2H-tin(IV) sulfide (P-3m1) was studied in r2SCAN+D3(BJ), where its volume of the unit cell (3 atoms) equals 69.04 Å³. Within PET-OMat-S (machine-learned potential), InRu2Ti (Fm-3m) is found to have a volume of the unit cell of 252.0 Å³, a number of atoms in the cell of 16 and a volume per atom of 15.75 Å³. Within r2SCAN+rVV10, NaLi2TlP2O7 (C2221) is found to have a volume of the unit cell (52 atoms) of 660.4 Å³. Within r2SCAN, Ni2Yb4C5 (Pmm2) is found to have a volume of the unit cell of 151.5 Å³ and a number of atoms in the cell of 11. Within r2SCANh, Ir7ScBi8O32 (P1) is found to have a volume of the unit cell of 608.6 Å³ and a number of atoms in the cell of 48. ZnBeSTe (R3m) was studied in LDA, where its volume of the unit cell (hexagonal axes, Z = 3) equals 242.3 Å³. ZrSc2Zn2 (I4/mmm) was studied in HSE06, where its volume of the unit cell equals 201.9 Å³ and its number of formula units Z equals 2. W2O7 (R3) was studied in r2SCAN, where its volume of the unit cell (hexagonal axes, Z = 6) equals 817.0 Å³ and its volume per atom equals 15.13 Å³.